Simulation summary

| Crystal | Space group | Method | Result |
|---|---|---|---|
| MnFe4F15 | C2 | r²SCAN+U | unit-cell volume 1018 Å³; number of atoms in the cell 80 |
| Sn$_2$Ge$_3$C | P3m1, #156 | MACE-MPA-0 (machine-learned potential) | cell volume V 136.1 Å³; number of formula units Z 1 |
| Sr$_7$Pa$_4$MoF$_{44}$ | P1, #1 | r²SCAN | unit-cell volume 882.0 Å³; number of formula units Z 1; volume per atom 15.75 Å³ |
| NiInGe | P4/mbm, #127 | r²SCAN | unit-cell volume (Z = 4) 195.2 Å³; volume per atom 16.27 Å³ |